Compound, Symmetry, Functional, Result
FeZn2Ga, I4/mmm, r²SCAN, resistivity times mean free path along worst axis 23.3 ×10⁻¹⁶ Ω m²
HfPd₂Au, P4/mmm, r²SCAN, resistivity times mean free path along worst axis 20.3 ×10⁻¹⁶ Ω m²
Mn₅CuAl₆, Cmmm, r²SCAN, resistivity times mean free path along worst axis 27.2 ×10⁻¹⁶ Ω m²; spin polarisation of current -44 %
Sc₂MgS, R3̄m, r²SCAN, resistivity times mean free path along worst axis 18.5 ×10⁻¹⁶ Ω m²